DFT results

[r2SCAN+rVV10] PdC10N2H8I2Cl2 (P-1): unit cell volume = 336.8 Å³, number of atoms in the cell = 25, volume per atom = 13.47 Å³
[PET-OMAD-S (machine-learned potential)] Ti2WHf3N6 (C2/m): unit cell volume (Z = 2) = 252.0 Å³
[DFT-PBEsol] Ga2CoFe4 (R-3m): unit cell volume (hexagonal axes, 21 atoms) = 239.6 Å³
[r2SCAN+SOC] GeSi3C3Sn (Cm): unit cell volume (16 atoms) = 221.5 Å³, volume per atom = 13.85 Å³
[DFT-r2SCAN] Eu2Si (Pnma): unit cell volume = 347.3 Å³, number of formula units Z = 4
[DFT-PBEsol] Ga2AlFe9 (P-3m1): unit cell volume = 139.9 Å³, number of atoms in the cell = 12
[DFT-PBE] AuKO (I4/mmm): unit cell volume (Z = 8) = 547.9 Å³, volume per atom = 22.83 Å³
[DFT-r2SCAN] AlGe3MoN5 (P1): unit cell volume = 999.2 Å³, number of atoms in the cell = 80, volume per atom = 12.49 Å³
[DFT-PBE] CoNiAl (P3m1): unit cell volume = 35.74 Å³, number of formula units Z = 1, volume per atom = 11.91 Å³
[r2SCAN+rVV10] Sb4AsTe7 (P-3m1): unit cell volume (12 atoms) = 377.5 Å³
[PET-OMAD-S (machine-learned potential)] Ba6SSe3Te2 (C2/m): unit cell volume (24 atoms) = 885.1 Å³
[PET-OMAD-S (machine-learned potential)] Ge2SnSi5 (R3m): unit cell volume (hexagonal axes, 24 atoms) = 533.8 Å³